* O5Y2Zr [Pnma], electrons: r2SCAN + spin-orbit coupling Seebeck coefficient at 900 K (doping 1e+18 per cm³) -610 μV/K, Seebeck coefficient at 900 K (doping 1e+19 per cm³) -412 μV/K, Seebeck coefficient at 900 K (doping 1e+20 per cm³) -222 μV/K, Seebeck coefficient at 900 K (doping 1e+21 per cm³) -74 μV/K
* InO6Sr2W [P2_1/c]: r2SCAN+U vibrational free energy (50 K) 56 meV/atom, vibrational free energy (100 K) 54 meV/atom, vibrational free energy (200 K) 42 meV/atom, vibrational free energy (298 K) 22 meV/atom, vibrational free energy (600 K) -78 meV/atom, vibrational free energy (1000 K) -268 meV/atom
* In0.125Ga0.875N/Al0.125Ga0.875N (substrate: GaN(0001)): HSE06 + spin-orbit coupling (remark: this method failed a lab check: barrier for holes) hole barrier from the first layer into the second 0.242 eV
* CaNi2Sn [R-3m]: r²SCAN resistivity times mean free path along worst axis 32.6 ×10⁻¹⁶ Ω m²